Calculated properties

Q: What does DFT (r2SCAN) give for RhPt2Zn (space group R-3m)?
A: The cell volume (hexagonal axes) is 174.2 Å³, the number of formula units Z is 3 and the volume per atom is 14.52 Å³.